r²SCAN+rVV10 predicts that TiTa2Mo (space group Immm) has a calculated band gap of 0.0 eV. r²SCAN predicts that Sc6MgIr5 (space group Immm) has a calculated band gap of 0.0 eV. HSE06 gives AgHf2TeO8 (space group Cmmm) a high-frequency dielectric constant ε∞ of 4.80, a refractive index n of 2.19, a Δn of 0.355, a below-bandgap Fresnel reflectance of 0.139 and an electronic part of the polarisability (αel) of 19.7 Å³ per formula unit. r²SCAN predicts that ZnAl5Si (space group R3m) has a shear modulus of 35 GPa and a modulus of elasticity of 92 GPa. HSE06+BSE gives a sheet of BSe (space group P-3m1) (1 layer) an Eb (lowest direct exciton) of 0.801 eV and an energy of the lowest optically active exciton of 3.469 eV. r²SCAN+rVV10 gives Cr3MoSe8 (space group Pm) an rms vibrational amplitude of chromium along a single axis at T = 0 K of 0.041 angstrom, an rms vibrational amplitude of molybdenum along a single axis at T = 0 K of 0.034 angstrom and an rms vibrational amplitude of selenium along a single axis at T = 0 K of 0.040 angstrom. HSE06 gives Pm6ZnSi2S14 (space group P3) (remark: 4f levels left out) a calculated band gap of 2.8 eV. r²SCAN gives eta carbide (Fe2C) (remark: doubtful: it includes the strain energy of another functional's geometry) an E_f of 0.2 eV atom⁻¹. In experiments on Fe2C (phase not stated), the formation enthalpy is 4.93 kcal/mol (298 K). r²SCAN+rVV10 gives Sc2SeBr2 (space group R-3m) a Sc 3d orbital occupancy per atom of 1.9, a mean energy of the filled scandium 3d states measured from the Fermi level of -3.21 eV, a Se 4p orbital occupancy per atom of 4.7, a mean energy of the filled selenium 4p states measured from the Fermi level of -5.64 eV, a Br 4p orbital occupancy per atom of 5.4 and a mean energy of the filled bromine 4p states measured from the Fermi level of -5.30 eV. r²SCAN+rVV10 with HSE06 band edges gives a film of BiO2 (11-1) [C2/c] on ScAlN2 (100) [Pmc21] [wurtzite (11-20)] a band offset VBM(BiO2) − VBM(ScAlN2) of -0.95 eV and a band offset CBM(BiO2) − CBM(ScAlN2) of -2.85 eV. HSE06+SOC predicts that conduction electrons in NH4BeF3 (ammonium trifluoroberyllate) (space group P21/c) has a thermopower S with 1e+18 carriers/cm³ at 300 K of -430 μV K⁻¹, a thermopower S with 1e+19 carriers/cm³ at 300 K of -237 μV K⁻¹ and a thermopower S with 1e+20 carriers/cm³ at 300 K of -82 μV K⁻¹. r²SCAN predicts that RhPdPt (space group P3m1) has an absorptive part of the interband relative permittivity at 3 eV of 13 and an absorptive part of the interband relative permittivity at 5 eV of 4.2. r²SCAN+U predicts that Rb2TlMo3F12 (space group C2/m) has a dNN(Mo–F) of 2.01 angstrom, a dNN(Rb–F) of 2.62 angstrom and a dNN(Tl–F) of 2.76 angstrom. r²SCAN predicts that CsSr4(BO3)3 (space group Ama2) has a mean Bader atomic volume of cesium of 28.4 Å³, a mean Bader atomic volume of strontium of 16.1 Å³, a mean Bader atomic volume of boron of 1.6 Å³ and a mean Bader atomic volume of oxygen of 15.4 Å³. r²SCAN predicts that the (010) CaGe2O5 surface (space group Pbam) (top layer a half-occupied layer of Ge2O2, then O) has a surface energy of 1.4 J/m^2. r²SCAN with HSE06 band edges gives a F_O center in CsPbAsO4 (space group P21/m) (crystallographic site 2e, x/a = 0.91, y/b = 0.25, z/c = 0.69) a (+1/-1) level relative to the valence band maximum of 2.50 eV and a (+1/-1) level's depth below the conduction band minimum of 2.23 eV. r²SCAN+rVV10 gives BaZrAs2 (space group R3m) a width of the hyperbolic region of 0.01 eV and a ⟨ε2^inter⟩ (800–2500 nm) of 12. r²SCAN predicts that W2RuB2 (space group Immm) has an absorptive part of the interband relative permittivity at 0.5 eV of 74, an absorptive part of the interband relative permittivity at 0.75 eV of 59, an absorptive part of the interband relative permittivity at 1 eV of 42, an absorptive part of the interband relative permittivity at 1.25 eV of 33, an absorptive part of the interband relative permittivity at 1.5 eV of 34 and an absorptive part of the interband relative permittivity at 2 eV of 31. r²SCAN predicts that CaSn (space group Cmcm) has an absorptive part of the interband relative permittivity at 0.5 eV of 3.5, an absorptive part of the interband relative permittivity at 0.75 eV of 4.9, an absorptive part of the interband relative permittivity at 1 eV of 5.6, an absorptive part of the interband relative permittivity at 1.25 eV of 3.9, an absorptive part of the interband relative permittivity at 1.5 eV of 7.5 and an absorptive part of the interband relative permittivity at 2 eV of 17. r²SCAN gives Mg5RhAg (space group P4/mmm) an average Bader charge of Mg of 1.43 e, an average Bader charge of Rh of -4.59 e and an average Bader charge of Ag of -2.56 e. r²SCAN+rVV10 predicts that the (001) SrAu2SiSe4 surface (space group I222) (top layer 2 Se, then SrAu2Si) has a surface energy of 0.2 J/m^2. r²SCAN predicts that Ca2AuO2I (space group R-3m) (+1.5% biaxial strain in the (10-10) plane) has a photon energy at which the absorption coefficient reaches 10 μm⁻¹ of 3.551 eV, a 589 nm reflectivity of 14.66 %, a 589 nm refractive index of 2.241 and a k (589 nm) of 0.000. r²SCAN gives Gd2NpN4 (space group Pbam) a volume of 14 Å³/atom. r²SCAN predicts that La3Mg3Ir2Pd (space group P-62m) (remark: metallic, and in good metals electrons carry most of the heat) has a B/G of 2.72, a longitudinal sound velocity vL of 3.80 km/s, a sound velocity vT (shear mode) of 1.89 km/s, an average elastic wave velocity vm of 2.12 km/s, a θ_Debye of 222 K and a κL,min of 0.52 W/m·K.